DFT results

When InV2Ta (Fm-3m, #225) is calculated with r2SCAN, the enthalpy of formation is -0.12 eV/atom.